Computed values

| crystal | symmetry | theory | formation energy relative to the convex hull [meV atom⁻¹] | cohesive energy [eV atom⁻¹] | D(E_F) [per eV per atom] | band-structure Sommerfeld coefficient γ_band [mJ/(mol K²)] | mass per unit volume [g/cm^3] | formation energy with SOC [eV atom⁻¹] |
|---|---|---|---|---|---|---|---|---|
| BaInMg2Sn | P4/nmm, tetragonal | r²SCAN | 0.0 | 2.74 | 0.31 | 3.70 | 4.76 | -0.521 |